{"formula": "Fe5SiB2", "sg": "I4/mcm, no. 140", "case": "at 600 K", "xc": "r2SCAN", "remark": "metallic, and in good metals electrons carry most of the heat; by PBEsol, their part is 11 W/(m K) at 300 K; the lattice part leaves out scattering by electrons, so may be too high", "a-axis lattice thermal conductivity [W/m-K]": 7.2, "lattice contribution to the b-axis thermal conductivity [W/m-K]": 7.2, "κL,c [W/m-K]": 7.3}